Calculated properties

formula	space group	method	result
In2AlGaO6	R3	SevenNet-0 (machine-learned potential)	conventional cell volume (hexagonal axes, 30 atoms) 331.9 Å³; volume per atom 11.06 Å³
Cu2CaGeS2Te2	P1	GGA-PBEsol	conventional cell volume 187.1 Å³; number of atoms in the cell 8; volume per atom 23.39 Å³
Ag2 As1 O4 Y1	#10	MACE-MPA-0 (machine-learned potential)	conventional cell volume 113.7 Å³; number of atoms in the cell 8
K1 Na1 O6 Pd4	#160	GGA-PBE	conventional cell volume (hexagonal axes) 591.4 Å³; number of formula units Z 3